{"compound": "Ag3Au2CuIn2", "space_group": "Pmm2", "method": "PET-OMat-S (machine-learned potential)", "cell volume (8 atoms) [Å³]": 150.8}
{"compound": "CuFeC2O6", "space_group": "R-3", "method": "PBE", "cell volume (hexagonal axes, 30 atoms) [Å³]": 294.4}
{"compound": "TaPdAg", "space_group": "I4mm", "method": "MACE-MPA-0 (machine-learned potential)", "cell volume (Z = 2) [Å³]": 99.82}
{"compound": "Mn2AlB2 MAB phase", "space_group": "Cmmm", "method": "HSEsol", "cell volume [Å³]": 86.39, "number of formula units Z": 2}
{"compound": "carbon dioxide", "space_group": "P42/mnm", "method": "LDA", "cell volume (6 atoms) [Å³]": 72.16, "volume per atom [Å³]": 12.03}
{"compound": "Ir2RhTe8", "space_group": "P-1", "method": "PBEsol", "cell volume [Å³]": 263.2, "number of atoms in the cell": 11, "volume per atom [Å³]": 23.93}
{"compound": "NiSn", "space_group": "P63/mmc", "method": "LDA", "cell volume (4 atoms) [Å³]": 65.34, "volume per atom [Å³]": 16.33}
{"compound": "La2MgSn2Zn", "space_group": "Immm", "method": "HSE06", "cell volume [Å³]": 331.4, "number of formula units Z": 2}
{"compound": "BIr6Sc2", "space_group": "Fm-3m", "method": "r2SCAN", "cell volume (36 atoms) [Å³]": 514.1}
{"compound": "Mg2IBr3", "space_group": "P-3m1", "method": "r2SCAN+rVV10", "cell volume [Å³]": 345.2, "number of formula units Z": 2}
{"compound": "La2Rh", "space_group": "R-3m", "method": "optB88-vdW", "cell volume (hexagonal axes) [Å³]": 292.4, "number of formula units Z": 3}
{"compound": "Au4In", "space_group": "I4/m", "method": "PBE", "cell volume (Z = 2) [Å³]": 187.3}
{"compound": "Ga2Pt8Si", "space_group": "C2/m", "method": "r2SCAN", "cell volume (Z = 2) [Å³]": 337.5}
{"compound": "AlAs3Ga3N", "space_group": "Pmm2", "method": "PET-MAD-S 1.6 (machine-learned potential)", "cell volume (Z = 1) [Å³]": 155.7}
{"compound": "PbSc2Se4", "space_group": "Pnma", "method": "r2SCAN+rVV10", "cell volume (Z = 4) [Å³]": 683.8, "volume per atom [Å³]": 24.42}
{"compound": "ruthenium dinitride", "space_group": "Pnnm", "method": "PBEsol", "cell volume (Z = 2) [Å³]": 52.73, "volume per atom [Å³]": 8.789}
{"compound": "AuCuIn4Sc6", "space_group": "I4/mmm", "method": "r2SCAN+rVV10+SOC", "cell volume [Å³]": 497.2, "number of atoms in the cell": 24}
{"compound": "trirutile nickel tantalate", "method": "r2SCAN+U", "cell volume [Å³]": 203.9, "number of formula units Z": 2}
{"compound": "CrS", "space_group": "I4/m", "method": "HSE06+D3", "cell volume [Å³]": 293.8, "number of formula units Z": 8, "volume per atom [Å³]": 18.36}
{"compound": "BrIrTe", "space_group": "F-43m", "method": "optB86b-vdW", "cell volume [Å³]": 1313, "number of atoms in the cell": 48}
{"compound": "TiW3", "space_group": "Fm-3m", "method": "r2SCAN", "cell volume [Å³]": 252.4, "number of atoms in the cell": 16}
{"compound": "KBaHgAs", "space_group": "F-43m", "method": "r2SCAN+D3(BJ)", "cell volume [Å³]": 503.6, "number of formula units Z": 4}
{"compound": "Co3Ti", "space_group": "R-3m", "method": "r2SCAN+rVV10", "remark": "doubtful", "cell volume (hexagonal axes) [Å³]": 137.1, "number of atoms in the cell": 12}
{"compound": "CrO5P", "space_group": "P4/n", "method": "r2SCAN+rVV10", "cell volume (14 atoms) [Å³]": 152.3, "volume per atom [Å³]": 10.88}